DFT results

formula & symmetry & theory & result \\
\hline
orthorhombic Y$_{4}$IrSe$_{3}$ & Cmmm & r²SCAN & nearest-neighbour bond length d(Y–Ir) 2.74 Å; nearest-neighbour bond length d(Y–Se) 2.91 Å \\
BaSr3Sn4O12 & Pm & r²SCAN & nearest-neighbour bond length d(Sn–O) 2.05 Å; nearest-neighbour bond length d(Sr–O) 2.54 Å; nearest-neighbour bond length d(Ba–O) 2.67 Å \\
orthorhombic LaB & Cmcm & r2SCAN+rVV10 & d$_{NN}$(B–B) 1.68 Å; nearest-neighbour bond length d(La–B) 2.77 Å \\
KLiZrCl6 & P-31c & r2SCAN+rVV10 & nearest-neighbour bond length d(Zr–Cl) 2.48 Å; nearest-neighbour bond length d(Li–Cl) 2.55 Å; nearest-neighbour bond length d(K–Cl) 3.08 Å \\
Mg5TiIr6 & Immm & r²SCAN & nearest-neighbour bond length d(Ti–Ir) 2.62 Å; nearest-neighbour bond length d(Mg–Ir) 2.65 Å \\
olivine-type LiFeAsO$_{4}$ & - & r2SCAN+U & nearest-neighbour bond length d(As–O) 1.68 Å; nearest-neighbour bond length d(Fe–O) 2.06 Å; nearest-neighbour bond length d(Li–O) 2.11 Å \\
Mg3In3Sn2 & Pmmm & r²SCAN & nearest-neighbour bond length d(Mg–Sn) 3.15 Å; nearest-neighbour bond length d(Mg–In) 3.16 Å; d$_{NN}$(In–In) 3.27 Å \\
RaSb & P-62m & r2SCAN+rVV10 & d$_{NN}$(Sb–Sb) 2.86 Å; nearest-neighbour bond length d(Ra–Sb) 3.60 Å \\
rhombohedral Rb$_{2}$TlNi$_{3}$F$_{12}$ & R$\bar{3}$m & r2SCAN+U & nearest-neighbour bond length d(Ni–F) 1.91 Å; nearest-neighbour bond length d(Tl–F) 2.18 Å; nearest-neighbour bond length d(Rb–F) 3.05 Å \\
La5Sn2C2 & Pbam & r²SCAN & d$_{NN}$(C–C) 1.36 Å; nearest-neighbour bond length d(La–C) 2.42 Å; nearest-neighbour bond length d(La–Sn) 3.25 Å \\
cubic Sc$_{4}$IrAg & F$\bar{4}$3m & r²SCAN & nearest-neighbour bond length d(Sc–Ir) 2.63 Å; d$_{NN}$(Ag–Ag) 2.95 Å; nearest-neighbour bond length d(Sc–Ag) 2.98 Å \\
triclinic C$_{26}$H$_{32}$B$_{2}$N$_{2}$P$_{2}$ & P$\bar{1}$ & r2SCAN+rVV10 & nearest-neighbour bond length d(C–H) 1.08 Å; nearest-neighbour bond length d(H–B) 1.21 Å; nearest-neighbour bond length d(C–N) 1.33 Å; d$_{NN}$(C–C) 1.39 Å; nearest-neighbour bond length d(C–P) 1.81 Å \\